Calculated properties

crystal & symmetry & method & result \\
\hline
IrSr2Zn6 & P-3m1, No. 164 & r2SCAN meta-GGA & electrons per atom (filled shells, Ir 5d) 8.7; band centre from the Fermi level (filled shells, Ir 5d) -2.19 eV; electrons per atom (filled shells, Zn 3d) 10; band centre from the Fermi level (filled shells, Zn 3d) -7.41 eV \\
Ca2O6RuSb & P21/c, No. 14 & r2SCAN meta-GGA & electrons per atom (filled shells, Ru 4d) 6.3; band centre from the valence band top (filled shells, Ru 4d) -2.44 eV; electrons per atom (filled shells, Sb 5s) 0.7; band centre from the valence band top (filled shells, Sb 5s) -9.91 eV; electrons per atom (filled shells, Sb 5p) 1.1; band centre from the valence band top (filled shells, Sb 5p) -6.74 eV \\
CaI3Tl & Cmcm, No. 63 & r2SCAN+rVV10 & electrons per atom (filled shells, Tl 6s) 2.0; band centre from the valence band top (filled shells, Tl 6s) -3.79 eV; electrons per atom (filled shells, Tl 6p) 0.9; electrons per atom (filled shells, I 5p) 5.5; band centre from the valence band top (filled shells, I 5p) -1.32 eV \\
Ba2CuO8PtY2 & Pnma, No. 62 & r2SCAN+U & electrons per atom (filled shells, Ba 5p) 5.9; band centre from the valence band top (filled shells, Ba 5p) -11.33 eV; electrons per atom (filled shells, Y 4d) 1.3; band centre from the valence band top (filled shells, Y 4d) -3.37 eV; electrons per atom (filled shells, Cu 3d) 9.2; band centre from the valence band top (filled shells, Cu 3d) -4.17 eV \\
IrTe6Ti2 & C2/m, No. 12 & r2SCAN+rVV10 & electrons per atom (filled shells, Te 5p) 4.3; band centre from the Fermi level (filled shells, Te 5p) -3.07 eV \\
TaRhPd6 & I4/mmm & r2SCAN meta-GGA & electrons per atom (filled shells, Ta 5d) 3.6; band centre from the Fermi level (filled shells, Ta 5d) -3.56 eV; electrons per atom (filled shells, Rh 4d) 8.3; band centre from the Fermi level (filled shells, Rh 4d) -2.87 eV; electrons per atom (filled shells, Pd 4d) 9.3; band centre from the Fermi level (filled shells, Pd 4d) -2.93 eV \\
Ba2TaAs3 & Cmcm & r2SCAN+rVV10 & electrons per atom (filled shells, Ba 5p) 6.0; band centre from the Fermi level (filled shells, Ba 5p) -14.08 eV; electrons per atom (filled shells, Ta 5d) 4.1; band centre from the Fermi level (filled shells, Ta 5d) -2.81 eV; electrons per atom (filled shells, As 4s) 1.7; band centre from the Fermi level (filled shells, As 4s) -10.86 eV \\
CoIn2Pt9 & P4/mmm, No. 123 & r2SCAN meta-GGA & electrons per atom (filled shells, In 5p) 2.1; band centre from the Fermi level (filled shells, In 5p) -4.78 eV \\